Computed values

When Nb2Se (space group C2/m) is calculated with DFT (r2SCAN), the electron–phonon mass-enhancement parameter λ is 0.61, the percentage of the electron-phonon coupling constant λ from the three lowest branches is 16 %, the superconducting critical temperature Tc is 3.1 K, the superconducting Tc from anisotropic theory is 3.4 K, the Tc (McMillan) is 3.4 K and the Allen–Dynes Tc is 3.5 K. When the Sn–Zr antisite pair in A15 SnZr3 (space group Pm-3n) (charge: 0) is calculated with DFT (r2SCAN), the energy cost of swapping two nearby atoms is 1.08 eV. We ran DFT (LDA) on Mg2SSe (space group P3m1) and found that its calculated direct band gap is 2.775 eV. We ran r2SCAN+rVV10 on Zr3Te2S4 (space group P3m1) and found that its phonon MFP at 50% of cumulative κL at 300 K from the Boltzmann transport equation with r2SCAN is 38.8 nm and its r2SCAN BTE 4ph share of heat-carrying phonon scattering at T = 300 K is 5.9 %. When Cs3YF6 (space group I4/mmm) is calculated with DFT (r2SCAN), the me* (DOS) is 0.52 m_e, the effective DOS Nc (T = 300 K) is 9.5e+18 per cm³, the CB1–CB2 separation is 1.25 eV, the hole effective mass is 2.5 m_e, the density-of-states mass md* for holes is 18 m_e and the 300 K effective density of valence-band states NV is 1.9e+21 per cm³. When β-MoFeO4 is calculated with r2SCAN+U, the shortest Mo–O bond length is 1.74 Å and the shortest Fe–O bond length is 2.05 Å. When K2AgSb (space group Cmcm) (at 300 K) is calculated with r2SCAN+rVV10, the heat-carrier mean free path (median) is 18 nm, the median velocity of the phonons responsible for heat conduction is 1.7 km s⁻¹ and the median relaxation time of heat-carrying phonons is 9.3 ps. When antiperovskite SnFe3C is calculated with DFT (r2SCAN) (remark: metallic, and in good metals electrons carry most of the heat), the Pugh ratio (K/G) is 1.84, the longitudinal speed of sound is 5.57 km s⁻¹, the transverse wave speed cT is 3.13 km s⁻¹, the mean sound speed is 3.48 km s⁻¹, the Debye temperature TD is 451 K and the minimum lattice thermal conductivity is 1.2 W m-1 K-1. We ran DFT (r2SCAN) on Mg2Pt4CuSi3 (space group P-4m2) and found that its ħω_p is 4.29 eV, its Fermi-surface rms average of vF is 6.34 ×10⁵ m/s, its product of resistivity and mean free path is 17.4 ×10⁻¹⁶ Ω m², its minimum plasma energy ħω_p is 3.37 eV, its maximum plasma frequency is 4.68 eV and its resistivity scaling figure of merit ρλ for the best axis is 14.3 ×10⁻¹⁶ Ω m². We ran DFT (r2SCAN) on InAg2BS4 (space group I-4) and found that its total (electronic + ionic) dielectric constant is 9.9. When AlIr4 (space group I4/m) is calculated with DFT (r2SCAN), the ħω_p is 3.97 eV, the Fermi-surface rms average of vF is 3.17 ×10⁵ m/s, the product of resistivity and mean free path is 10.9 ×10⁻¹⁶ Ω m², the minimum plasma energy ħω_p is 3.66 eV, the maximum plasma frequency is 4.54 eV and the resistivity scaling figure of merit ρλ for the best axis is 8.79 ×10⁻¹⁶ Ω m². We ran r2SCAN shifted to the HSE06 gap on Ta2Ac3O2N5 (space group I4/mmm) and found that its index of refraction at 589 nm for light polarized perpendicular to the c-axis is 3.01 and its index of refraction along c at a wavelength of 589 nm is 2.75.